DFT results

| crystal | symmetry | theory | CIE 1976 lightness | a* | CIELAB b* | CIE 1976 a,b chroma |
|---|---|---|---|---|---|---|
| K$_2$PtNpO$_6$ | No. 139 | r²SCAN | 60 | -4 | 12 | 13 |
| Ca$_2$AgAl | No. 123 | r²SCAN | 78 | 3 | 8 | 9 |
| Y$_4$CuTe$_3$ | No. 65 | r²SCAN+rVV10 | 57 | 8 | -7 | 11 |
| AgAuCd$_2$ | No. 225 | r²SCAN | 84 | 1 | -4 | 4 |
| Nb6MnGa2 | P-62m | r²SCAN | 79 | 2 | 0.00 | 2 |
| Al2In2RhSr | Pmma | r²SCAN | 81 | -3 | -2 | 3 |
| Sc$_3$RhGa$_3$Ge$_2$ | No. 189 | r²SCAN | 76 | 3 | -4 | 5 |
| Ti2CrIr2AgAl2 | P-4m2 | r²SCAN | 77 | -2 | 5 | 5 |
| La$_8$CoRu$_2$ | No. 12 | r²SCAN | 80 | 2 | 3 | 3 |
| V$_2$CoIr$_2$CuAl$_2$ | No. 115 | r²SCAN | 74 | 0.00 | -6 | 6 |
| Zr$_{12}$Co$_6$In | No. 204 | r²SCAN | 78 | 2 | -3 | 3 |
| Sc5Ru4Hg | P4/mmm | r²SCAN | 72 | -3 | 3 | 4 |
| LaAuInGa | No. 216 | r²SCAN | 85 | 0.00 | 13 | 13 |
| Y$_4$PS$_3$ | No. 221 | r²SCAN | 68 | 33 | 51 | 60 |
| Ca$_2$IrZnN | No. 123 | r²SCAN | 76 | 0.00 | 0.00 | 1 |
| Pt3Zn8 | C2/m | r²SCAN | 78 | 2 | -2 | 3 |
| MgAg$_5$ | No. 38 | r²SCAN | 96 | -1 | 5 | 5 |
| SrNiSn | No. 129 | r²SCAN | 72 | 3 | 4 | 5 |
| IrAsO$_4$ | No. 109 | r²SCAN | 53 | 0.00 | -2 | 2 |
| Y$_4$PdGe$_3$ | No. 25 | r²SCAN | 72 | 4 | 3 | 5 |
| Ti$_2$Ta$_4$W | No. 2 | r²SCAN | 76 | 4 | 2 | 4 |
| Ti2NiRh2 | Cmc21 | r²SCAN | 80 | 0.00 | 0.00 | 0.00 |
| Sc$_3$MgAg$_4$ | No. 123 | r²SCAN | 74 | 5 | 2 | 5 |
| Y$_3$Au$_2$Ga$_3$ | No. 63 | r²SCAN | 74 | 2 | 6 | 7 |
| VNi5Zn4 | P4/mmm | r²SCAN | 81 | 0.00 | 10 | 10 |
| La3MgPt8 | R3m | r²SCAN | 78 | -2 | 1 | 2 |
| Mg$_2$Ni$_3$As | No. 194 | r²SCAN | 77 | -2 | 0.00 | 2 |
| Ni$_7$AlSn$_2$As$_2$ | No. 139 | r²SCAN | 83 | -1 | 3 | 3 |
| Mg$_3$Cu$_8$Ge | No. 160 | r²SCAN | 86 | -1 | 4 | 4 |
| Pd$_6$Pt$_2$Cu | No. 12 | r²SCAN | 88 | 0.00 | 6 | 6 |
| Ca$_2$CuZn$_4$Ga$_3$ | No. 115 | r²SCAN | 81 | 0.00 | 5 | 5 |
| Y2IrAgGa4 | Amm2 | r²SCAN | 76 | 0.00 | 5 | 5 |